Computed values

optB86b-vdW run on NiAg7 (I4/mmm) finished: unit-cell volume = 260.3 Å³, number of formula units Z = 2
r2SCAN meta-GGA run on Sc2Cu2In (P4/mbm) finished: unit-cell volume (10 atoms) = 179.0 Å³
HSE06 hybrid DFT run on Fe7Co (R-3m) finished: unit-cell volume (hexagonal axes, Z = 3) = 292.6 Å³
r2SCAN+rVV10 run on Li4SrBi2 (R-3m) finished: unit-cell volume (hexagonal axes, Z = 3) = 509.4 Å³
MACE-MPA-0+D3(BJ) (machine-learned potential) run on ZrPtS4 (P2/m) finished: unit-cell volume (Z = 1) = 121.7 Å³
GFN1-xTB (tight binding) run on AlInGa4P3As3 (P1) finished: unit-cell volume = 277.3 Å³, number of formula units Z = 1
r2SCAN meta-GGA run on Mg2Cd2SeTe3 (Amm2) (remark: doubtful) finished: unit-cell volume = 522.0 Å³, number of formula units Z = 2
optB88-vdW run on Ge2Ga2S5 (P-3m1) finished: unit-cell volume = 180.1 Å³, number of formula units Z = 1, volume per atom = 20.01 Å³
r2SCAN meta-GGA run on CaMg3Te4 (R-3m) finished: unit-cell volume (hexagonal axes, Z = 3) = 667.2 Å³, volume per atom = 27.80 Å³
r2SCANh run on LuSBr (Pmmn) finished: unit-cell volume (6 atoms) = 178.3 Å³, volume per atom = 29.72 Å³
r2SCAN meta-GGA run on Nb4Sn2C (Pbam) finished: unit-cell volume (Z = 2) = 249.2 Å³, volume per atom = 17.80 Å³
r2SCAN+SOC run on PtAuAgIn (P4_2/mmc) finished: unit-cell volume (Z = 2) = 139.0 Å³